Simulation summary

At the DFT (r2SCAN) level, Ti4C3 in R-3m shows an energy above the convex hull of 57 meV per atom, an E_coh of 6.83 eV per atom, a total density of states (TDOS) at E_F of 0.38 per eV per atom, a bare electronic specific heat coefficient γ of 6.23 mJ/(mol K²) and a ρ_calc of 4.68 g cm⁻³.
According to PBEsol+DMFT at 600 K with a fixed double counting, Zr5NiSb3 in P63/mcm, hexagonal has a smaller of the magnetic-ion shares of the valence and conduction band edge states in DMFT, taken as 0 when no gap exists or a wide band sets it of 0.00 % and an electronic heat capacity coefficient by DMFT of 18.18 mJ/(mol K²).
According to DFT (r2SCAN), KLi2BO3 in Pnma, orthorhombic has a constant-volume heat capacity at 50 K of 23.1 J/(mol K), a constant-volume heat capacity at 100 K of 51.8 J/(mol K), a constant-volume heat capacity at 200 K of 92.4 J/(mol K), a constant-volume heat capacity at 298 K of 117.6 J/(mol K), a constant-volume heat capacity at 600 K of 151.9 J/(mol K) and a constant-volume heat capacity at 1000 K of 165.2 J/(mol K).
According to DFT (r2SCAN), LaScS3 in Pnma, orthorhombic has a constant-volume heat capacity at 50 K of 27.0 J/(mol K), a constant-volume heat capacity at 100 K of 67.5 J/(mol K), a constant-volume heat capacity at 200 K of 103.5 J/(mol K), a constant-volume heat capacity at 298 K of 114.5 J/(mol K), a constant-volume heat capacity at 600 K of 122.0 J/(mol K) and a constant-volume heat capacity at 1000 K of 123.5 J/(mol K).
At the PBEsol+DMFT level, Sc2Fe2CSn2(010) surface in C2/m, monoclinic (5.1 Å film) shows a Sommerfeld coefficient γ of 76.79 mJ/(mol K²).
According to DFT (r2SCAN), CaPtAl in Pnma has an energy above the convex hull of 0.0 meV per atom, an E_coh of 4.82 eV per atom, a total density of states (TDOS) at E_F of 0.42 per eV per atom, a bare electronic specific heat coefficient γ of 2.97 mJ/(mol K²), a ρ_calc of 7.29 g cm⁻³ and an E_form (SOC) of -1.016 eV per atom.
According to PBEsol+DMFT, TiWO3 in C2/m, monoclinic has a Sommerfeld coefficient γ of 11.720 mJ/(mol K²).
According to DFT (r2SCAN), Co3Al in Fm-3m, cubic has an energy above the convex hull of 43 meV per atom, an E_coh of 4.67 eV per atom, a total density of states (TDOS) at E_F of 0.68 per eV per atom, a bare electronic specific heat coefficient γ of 6.44 mJ/(mol K²) and a ρ_calc of 7.48 g cm⁻³.